Calculated properties

Formula & Space group & Theory & Absorption cross section per particle volume (C$_{abs}$/V) for a small sphere immersed in water, 400 to 700 nm [μm²/μm³] & Absorption cross section per particle volume (C$_{abs}$/V) for a small sphere immersed in water, 700 to 1350 nm [μm²/μm³] \\
\hline
rhombohedral Al$_2$Mg$_{15}$Ba$_2$ & R$\bar{3}$m, No. 166 & r2SCAN meta-GGA & 10 & 2.5 \\